First-principles data

r2SCAN meta-GGA run on SrPdIn2 (space group Cmcm) finished: total spin moment = 0.00 μB/formula unit
r2SCAN+rVV10 run on La2SSn (space group R-3m) finished: total magnetic moment = 0.00 μB per formula unit